Simulation summary

r2SCAN predicts that MoBa2O3F4 (Cc, no. 9) has an isochoric heat capacity (50 K) of 55 J/(mol K), an isochoric heat capacity (100 K) of 119 J/(mol K), an isochoric heat capacity (200 K) of 183 J/(mol K), an isochoric heat capacity (298 K) of 209 J/(mol K), an isochoric heat capacity (600 K) of 236 J/(mol K) and an isochoric heat capacity (1000 K) of 244 J/(mol K).
r²SCAN+U gives Sn2NiBa3O9 (P-3m1, no. 164) an isochoric heat capacity (50 K) of 58 J/(mol K), an isochoric heat capacity (100 K) of 162 J/(mol K), an isochoric heat capacity (200 K) of 274 J/(mol K), an isochoric heat capacity (298 K) of 320 J/(mol K), an isochoric heat capacity (600 K) of 358 J/(mol K) and an isochoric heat capacity (1000 K) of 368 J/(mol K).